First-principles data

MgNi2Ga [#221]
functional: r²SCAN+rVV10
density of states within about 0.4 eV of the Fermi energy: 0.527 states/eV per atom